- Cr3NiPt12 (space group P4/mmm): r²SCAN largest spin moment within a sphere 3.25 μB
- FePt12Zn3 (space group P4/mmm): r²SCAN largest spin moment within a sphere 3.54 μB
- Zr10MnBi5 (space group I422): r²SCAN largest spin moment within a sphere 3.77 μB
- CrRhPt (space group I4mm): r²SCAN largest spin moment within a sphere 2.61 μB
- HfCoCuGa (space group F-43m): r²SCAN largest spin moment within a sphere 1.41 μB
- orthorhombic CuNb2O6: r²SCAN largest spin moment within a sphere 0.69 μB, best other order less best altermagnet -4.7 meV per magnetic atom
- FeNiSi2 (space group Cm): r²SCAN largest spin moment within a sphere 0.76 μB
- FrMnP (space group P4/nmm): r²SCAN+rVV10 largest spin moment within a sphere 3.87 μB
- V2CrPt8 (space group C2/m): r²SCAN largest spin moment within a sphere 3.16 μB
- V8Ga3 (space group C2/m): r²SCAN largest spin moment within a sphere 1.15 μB
- Bi3RuO7 (space group C222_1): r²SCAN largest spin moment within a sphere 1.32 μB, best other order less best altermagnet -17 meV per magnetic atom
- Hf2MnAu (space group P4/mmm): r²SCAN largest spin moment within a sphere 3.23 μB
- K3Pa2UN6 (space group C2/m): r²SCAN largest spin moment within a sphere 0.93 μB
- Zr2CoSn2 (space group C2/m): r²SCAN largest spin moment within a sphere 1.24 μB
- GdBe13 (space group Fm-3c): r²SCAN largest spin moment within a sphere 7.09 μB
- Y3FeC3 (space group Cmcm): r²SCAN largest spin moment within a sphere 1.52 μB
- La4Cu3MoO12 (space group P2_1/m): r²SCAN+U largest spin moment within a sphere 0.62 μB
- NiCo3O8 (space group Cmc2_1): r²SCAN+U largest spin moment within a sphere 0.98 μB, best other order less best altermagnet -2.9 meV per magnetic atom
- ZnIrNbO6 (space group P4_2nm): r²SCAN largest spin moment within a sphere 0.73 μB, best other order less best altermagnet -31 meV per magnetic atom
- FeW(PO4)2 (space group P2_1/m): r²SCAN+U largest spin moment within a sphere 3.37 μB
- MgFe2PdO6 (space group R3): r²SCAN+U largest spin moment within a sphere 3.92 μB
- Mn2FeGe (space group P4/mmm): r²SCAN largest spin moment within a sphere 3.41 μB
- CaLaFeSnO6 (space group Pc): r²SCAN+U largest spin moment within a sphere 4.01 μB, best other order less best altermagnet -1.0 meV per magnetic atom